When a neutral Ti vacancy in BaPbTi2O6 in Amm2 (30-atom cell, from the pure elements) is calculated with GGA-PBEsol, the ΔE_f is 12.98 eV.
When a (010)-oriented surface of orthorhombic Ta20Os7Au3 in Amm2 is calculated with r²SCAN, the surface energy is 2.92 J/m^2.
When rhombohedral PdNiO2 in R-3m ((0001)-plane biaxial strain: +1%, cell clamped out of plane) is calculated with HSE, the calculated band-gap energy is 0.00 eV.
When tetragonal YPt2Zn in P4/mmm is calculated with GGA-PBEsol (remark: without LO-TO splitting), the ω_max(Γ) is 212 cm⁻¹.
When orthorhombic Ti2FeIr2PdZnGa in I212121 (-2.4% [100] uniaxial strain) is calculated with r²SCAN, the average volume per atom is 13.8 A^3/atom.
We ran r²SCAN on orthorhombic Ge2ON2 in Cmc21 and found that its crystal density is 4.55 g cm⁻³, its signed distance to the hull of all other phases (positive above) is 4 meV atom⁻¹ and its E_coh is 4.69 eV per atom.
When an O vacancy defect in orthorhombic Ca2ZnO3 in Cmc21 (Wyckoff position 4a (0, 0.37, 0.05)) is calculated with HSE (remark: further charges may be stable), the trap level E_t − E_v (+2/+1) is 2.45 eV, the trap depth E_c − E_t (+2/+1) is 1.62 eV, the trap level E_t − E_v (+1/0) is 2.55 eV and the trap depth E_c − E_t (+1/0) is 1.52 eV.
When KCoRhF6 in P312 is calculated with r²SCAN+U shifted to the HSE06 gap, the ordinary index n_o at 589 nm (E ⊥ c) is 1.55 and the real part of the refractive index for E ∥ c at 589 nm is 1.50.